When wurtzite zinc telluride (No. 186) is calculated with PBEsol, the ρ_calc is 5.731 g/cm³, the ⟨dNN⟩ is 2.627 Å, the a-axis length is 4.281 Å, the unit-cell parameter c is 7.046 Å and the shortest interatomic distance involving Zn is 2.627 Å. In experiments on it, a = 4.31, c = 7.09 Å (hexagonal high-temperature form, high-temperature form, above 430 C). In experiments on ZnTe (zincblende, F-43m), the density is 5.636 g/cm³.

We ran r2SCAN on CaCuBi (No. 194) and found that its ρ_calc is 6.97 g/cm³, its cohesive energy (E_coh) is 3.33 eV/atom and its density of states at the Fermi level is 0.027 per eV per atom.

When KCuCl2 (No. 122) is calculated with PBE, the ρ_calc is 2.82 g/cm³ and the cohesive energy (E_coh) is 2.99 eV/atom.

When NaCl-type yttrium monoantimonide is calculated with PBE, the ρ_calc is 5.86 g/cm³, the decomposition energy ΔEd (compound minus competing phases) is -227 meV atom⁻¹, the cohesive energy (E_coh) is 4.62 eV/atom and the density of states at the Fermi level is 0.14 per eV per atom. Measurements on it find a density of 5.97 g/cm³ (cubic) and a cohesive energy of 911 kJ/mol (heats of formation).